According to PBE+U, tetragonal Eu2InSi2 (space group #127) has a cell volume (10 atoms) of 254.4 Å³. According to revPBE, trigonal NbMo2 (space group #164) has a unit cell volume (Z = 1) of 49.72 Å³. At the r²SCAN+U level, Tutton salt Cs2Cr(SO4)2·6H2O shows a unit cell volume of 745.2 Å³ and a number of atoms in the cell of 62. According to SOGGA, rhombohedral V2IrC (space group #160) has a cell volume (hexagonal axes) of 133.5 Å³, a number of formula units Z of 3 and a volume per atom of 11.13 Å³. According to r2SCAN, orthorhombic WPt (space group #51) has a cell volume V (4 atoms) of 61.00 Å³ and a volume per atom of 15.25 Å³. At the LDA level, cubic BaCd (space group #221) shows a volume of the unit cell of 67.60 Å³ and a number of atoms in the cell of 2. At the PBEsol level, tetragonal MnFe2Ga (space group #123) (remark: not the ground state) shows a cell volume of 94.13 Å³ and a number of atoms in the cell of 8. At the PET-OMAD-S (machine-learned potential) level, tetragonal SnGeSi4 (space group #119) shows a conventional cell volume (12 atoms) of 270.3 Å³ and a volume per atom of 22.52 Å³. At the r2SCAN level, tetragonal Tl2AlF5 (space group #123) shows a unit-cell volume of 290.7 Å³ and a number of atoms in the cell of 16. According to MACE-MPA-0 (machine-learned potential), tetragonal CrNi5 (space group #123) has a unit cell volume (6 atoms) of 65.79 Å³. According to r2SCAN, monoclinic Zr6SiGe5 (space group #5) has a conventional cell volume of 445.2 Å³ and a number of formula units Z of 2. At the BEEF-vdW level, Li3Cu2 (space group Fmmm) shows a cell volume of 301.0 Å³ and a number of formula units Z of 4.